Calculated properties

HgBeS2 (Pna21), wavelength: 355, thickness: 2000, diameter: 50, bias: 3, gap: HSE06, bands: semilocal; HSE06, with r2SCAN's spin-orbit correction; theoretical band gap energy Eg of the photodiode material: 2.61 eV